Formula & Symmetry & Case & Method & Result \\
\hline
Ho5V2O12 & P-1, No. 2 & - & r2SCAN+U & mean atomic volume 12.5 Å3/atom \\
AgCuScF6 & C2/c, No. 15 & temperature: 300 K & r²SCAN & phonon frequency below which 50% of the heat is carried for a grain size of 100 nm 47 cm⁻¹; phonon frequency below which 90% of the heat is carried for a grain size of 100 nm 263 cm⁻¹ \\
Sr2Pb2CuFeO6 & Pnc2, No. 30 & - & r2SCAN+U & conduction-band effective mass 1.40 m0 \\
Li5BiO5 & C2/m, No. 12 & - & HSE06+BSE & exciton binding energy (lowest direct state) 1.041 eV; excitation energy of the lowest-lying bright excitonic state 2.902 eV \\
YAlWO6 & P312, No. 149 & - & GGA-PBEsol & ΘD (elastic) 511.3 K \\
FeNi3Al4 & P4/mmm, No. 123 & -2.4% equibiaxial strain in (100) & PET-OMAD-S (machine-learned potential) & lowest zone-center optical phonon frequency (negative if imaginary) 125.9 cm⁻¹ \\
Ni3MoO4(TeO3)2 & P212121, No. 19 & - & r2SCAN+U & E above hull 0.0 meV/atom; D_calc 5.11 g cm⁻³; heat of formation with spin-orbit effects included -1.418 eV per atom \\
VPt9Sn2 & P4/mmm, No. 123 & - & r²SCAN & mean atomic volume 15.8 Å3/atom \\